DFT results

## Mo3B2 (No. 127)
RPBE results
remark: −1.51 eV on another face
ΔE_O (RPBE): -1.28 eV

## RbCuCrCl6 (C2)
r²SCAN+U+rVV10 results
minimum Cu–Cl interatomic distance: 2.30 angstrom
minimum Cr–Cl interatomic distance: 2.31 angstrom
minimum Rb–Cl interatomic distance: 3.22 angstrom